First-principles data

trigonal Zr$_{3}$InCN (P$\bar{3}$m1, no. 164) by r2SCAN meta-GGA => unscreened plasma energy of free electrons 2.79 eV, least unscreened plasma energy over polarisations 1.50 eV, lowest plasmon 14.54 eV, sunlight absorbed by an opaque piece 45 %, daylight through a 10 nm film 24 %, width of hyperbolic range 0.00 eV
triclinic C$_{32}$H$_{34}$N$_{2}$O$_{2}$Te$_{2}$ (P$\bar{1}$, no. 2) by rVV10 (remark: without LO-TO splitting) => highest zone-center phonon frequency 3127 cm-1
tetragonal Mg$_{3}$Zr$_{12}$Ti (P4/mmm, no. 123) by r2SCAN meta-GGA => mean Bader basin volume (Mg) 6.8 Å³, mean Bader basin volume (Zr) 26.6 Å³, mean Bader basin volume (Ti) 18.0 Å³
monoclinic C$_{12}$H$_{12}$N$_{4}$ (C2/c, no. 15) by r2SCAN+rVV10 => electrons per atom (filled shells, C 2p) 2.8, band centre from the valence band top (filled shells, C 2p) -5.49 eV, electrons per atom (filled shells, H 1s) 0.6, band centre from the valence band top (filled shells, H 1s) -6.89 eV, electrons per atom (filled shells, N 2p) 3.6, band centre from the valence band top (filled shells, N 2p) -5.53 eV